Computed values

monoclinic Ga3AlSeTe2S3 (Cm) / vdW-DF2 / average DOS within approximately ±0.4 eV of the Fermi level: 0.083 states/eV per atom
orthorhombic ordered Mg0.5Zn0.5S (Pmc21) / r2SCAN meta-GGA (remark: signs depend on the cell's orientation) / ionic contribution to the electro-optic coefficient r33: 0.28 pm/V / ionic contribution to the electro-optic coefficient r42: -0.06 pm/V / ionic contribution to the electro-optic coefficient r13: -0.02 pm/V / ionic contribution to the electro-optic coefficient r23: -0.14 pm/V / ionic contribution to the electro-optic coefficient r51: -0.08 pm/V
triclinic Ag6BiF12 (P-1) / HSE06 hybrid DFT / calculated electronic band gap: 1.0 eV
CaPtF6 (P-31c) / r2SCAN meta-GGA / mean on-site interatomic force constant (IFC) for Ca: 136 N/m / mean on-site interatomic force constant (IFC) for Pt: 870 N/m / mean on-site interatomic force constant (IFC) for F: 156 N/m
hexagonal LaPtSb (P63/mmc) / r2SCAN+rVV10 / calculated band gap including spin-orbit coupling: 0.00 eV
kyawthuite (bismuth antimonate), 121Sb nuclear gamma resonance (NGR) spectrum / r2SCAN meta-GGA / Sb IS vs. InSb: 7.53 mm/s / Sb Mössbauer quadrupole coupling constant e²qQ: 3.09 mm/s / Sb-site V_zz: -7.05 ×10²¹ V/m² / EFG asymmetry parameter η at the Sb site: 0.64
P63/mmc Mg(0001)/Fm-3m LiBr(100) interface / r2SCAN+rVV10 with HSE06 band edges (remark: this method failed a lab check: a barrier's change between two metals on one substrate) / barrier height Φ_Bn: 2.74 eV / barrier height Φ_Bp: 3.39 eV
rhombohedral La12YSn2VO24 (R-3) / r2SCAN meta-GGA / net magnetic moment μ: 0.0 μB/atom
P63/mmc Hf(0001) deposited on I41/amd YSi2(001) / r2SCAN+rVV10 / ideal work of separation (W_sep): 3.72 J/m² / shortest interatomic distance across the interface: 2.59 angstrom / work function of Hf minus that of YSi2: 0.10 eV
orthorhombic barium titanium oxide (Amm2), n-type conduction / r2SCAN with spin–orbit coupling / largest ratio of power factor to scattering time at room temperature: 17 ×10¹⁰ W/(m K² s) / largest ratio of power factor to scattering time at 600 K: 47 ×10¹⁰ W/(m K² s) / largest ratio of power factor to scattering time at 900 K: 76 ×10¹⁰ W/(m K² s)
tetragonal LaCo14B2 (I4/mmm), double counting: fixed, bands: pbesol, kelvin: 600 / PBEsol+DMFT at 600 K with a fixed double counting / magnetic-ion contribution to the states at the poorer edge of the DMFT gap (0 if there is no gap or a wide band sets it): 0.00 %
CaPb2S3 (I4/mmm) / PET-OMAD-S (machine-learned potential) / elastic stiffness c44: 13.16 GPa / isotropic Poisson ratio (VRH): 0.290 / longitudinal sound speed in the polycrystalline material: 3.818 km/s / isotropic aggregate V_S: 2.075 km/s / θ_D^el: 236.4 K